HSE06+D3 predicts that Sr(OH)2 (space group Pnma) has a volume of the unit cell (20 atoms) of 225.0 Å³.

r2SCAN meta-GGA gives Ce1 Pb1 Pt5 (space group R-3, No. 148) a volume of the unit cell (hexagonal axes, 42 atoms) of 799.7 Å³ and a volume per atom of 19.04 Å³.

DFT (PBEsol) gives Al1 In1 N1 Sb1 (space group P-4m2, No. 115) a unit-cell volume of 158.9 Å³ and a number of atoms in the cell of 8.

DFT (PBEsol) gives NaCdP (space group F-43m) a conventional cell volume of 254.3 Å³, a number of formula units Z of 4 and a volume per atom of 21.19 Å³.